First-principles data

[DFT-PBEsol] SmKO2 (R-3m): unit cell volume (hexagonal axes) = 198.8 Å³, number of formula units Z = 3
[r²SCAN+U] W8LaO24 (I4/mmm): cell volume (Z = 2) = 896.3 Å³
[DFT-HSE06] Al4Be3O9 (P1): volume of the conventional unit cell (64 atoms) = 516.5 Å³
[GFN1-xTB (tight binding)] B1 beryllium telluride: unit cell volume = 139.3 Å³, number of formula units Z = 4
[rev-vdW-DF2] Cs2CdSeS (Ima2): volume of the unit cell (20 atoms) = 750.7 Å³
[DFT-r2SCAN] In3Hf5 (Cmmm): unit-cell volume (16 atoms) = 346.1 Å³
[PET-OMat-S (machine-learned potential)] Al3Ti2W (Amm2): unit-cell volume (12 atoms) = 190.3 Å³, volume per atom = 15.86 Å³
[DFT-PBEsol] Ga3Rh2IrSc3 (P-62m): unit cell volume = 145.4 Å³, number of atoms in the cell = 9
[DFT-PBEsol] Zn4AgCd3 (Im-3m): unit-cell volume = 271.2 Å³, number of atoms in the cell = 16
[DFT-HSE06] CsZnI3 (C2/m): unit cell volume (20 atoms) = 947.3 Å³
[PET-MAD-S 1.6 (machine-learned potential)] AlIn4As2Sb3 (R3m): volume of the conventional unit cell (hexagonal axes) = 935.4 Å³, number of atoms in the cell = 30
[DFT-r2SCAN] Na4CeDy3S8 (R-3m): volume of the conventional unit cell (hexagonal axes, Z = 3) = 1111 Å³
[r²SCAN+rVV10] Ga4KRb3O8 (P212121): conventional cell volume = 1007 Å³, number of atoms in the cell = 64
[DFT-PBEsol] Zr24AsO47 (P1): cell volume V = 843.8 Å³, number of atoms in the cell = 72
[r²SCAN+rVV10] CdMg2Se3 (Cc): volume of the unit cell (Z = 4) = 641.3 Å³
[DFT-r2SCAN] PbBa3SbSe2Br (Immm): unit cell volume (16 atoms) = 599.9 Å³, volume per atom = 37.50 Å³